At the r2SCAN with HSE06 band edges level, F_{i} in α-YSF (Δμ at the growth limit of lowest defect ΔHf) shows a formation energy with Fermi level at valence band top (charge +1) of 1.49 eV, a formation energy with Fermi level at valence band top (charge 0) of 3.58 eV and a formation energy with Fermi level at valence band top (charge -1) of 5.18 eV.

According to r2SCAN with HSE06 band edges, Si_{N} in Ca4SiN4 (space group P21/c, No. 14) (4e site, x = 0.4, y = 0.53, z = 0.6, in the growth limit that most favours the defect) (remark: further charges may be stable) has a formation energy with Fermi level at valence band top (charge +3) of 1.12 eV, a formation energy with Fermi level at valence band top (charge +2) of 1.16 eV, a formation energy with Fermi level at valence band top (charge +1) of 1.86 eV, a formation energy with Fermi level at valence band top (charge 0) of 3.25 eV and a formation energy with Fermi level at valence band top (charge -1) of 5.08 eV.

According to r2SCAN+rVV10 with HSE06 band edges, Cd on Sn's site in Cs2CdSn3Se8 (space group P212121) (site 4a at 0.23 0.43 0.98, in the growth that favours it most) (remark: further charges may be stable) has a formation energy with Fermi level at valence band top (charge +2) of 0.21 eV, a formation energy with Fermi level at valence band top (charge 0) of 1.23 eV, a formation energy with Fermi level at valence band top (charge -1) of 2.39 eV and a formation energy with Fermi level at valence band top (charge -2) of 3.69 eV.

According to r2SCAN with HSE06 band edges, Th_{Rb} in Rb4ThMo4O16 (space group C2/c, No. 15) (8f site at (0.11, 0.25, 0.21), most favorable growth conditions for the defect) (remark: further charges may be stable) has a formation energy with Fermi level at valence band top (charge +3) of -7.71 eV, a formation energy with Fermi level at valence band top (charge +2) of -4.10 eV, a formation energy with Fermi level at valence band top (charge +1) of -0.34 eV and a formation energy with Fermi level at valence band top (charge 0) of 3.99 eV.

At the r2SCAN with HSE06 band edges level, V_{F} in Na2UF8 (space group I4/mmm, No. 139) (Δμ at the growth limit of lowest defect ΔHf) shows a formation energy with Fermi level at valence band top (charge +1) of -2.68 eV and a formation energy with Fermi level at valence band top (charge 0) of 0.52 eV.

At the r2SCAN+rVV10 with HSE06 band edges level, V_{Se} in Al4SnSe7 (space group Pc, No. 7) (2a site at x = 0.37, y = 0.42, z = 0.69, growth conditions giving the lowest defect formation energy) shows a formation energy with Fermi level at valence band top (charge -4) of 13.36 eV.

At the r2SCAN with HSE06 band edges level, H_{i} in BaHfSi3O9 (space group P-6c2, No. 188) (Δμ at the growth limit of lowest defect ΔHf) shows a formation energy with Fermi level at valence band top (charge +1) of -2.00 eV, a formation energy with Fermi level at valence band top (charge 0) of 3.12 eV and a formation energy with Fermi level at valence band top (charge -1) of 6.34 eV.

According to r2SCAN+rVV10 with HSE06 band edges, In vacancy in CuInTe2 (space group I-42d) (in the growth that favours it most) (remark: further charges may be stable) has a formation energy with Fermi level at valence band top (charge -3) of 2.90 eV.